Calculated properties

At the DFT-PBEsol level, B2AsSb (space group P-4m2) shows a unit cell volume of 62.44 Å³ and a number of formula units Z of 1.
According to DFT (r2SCAN), LaRhGe3 (space group I4mm) has a unit cell volume (Z = 2) of 198.6 Å³.